As6Mg4Mn5O24 (I-4, #82)
functional: r2SCAN+U
calculated bandgap: 2.48 eV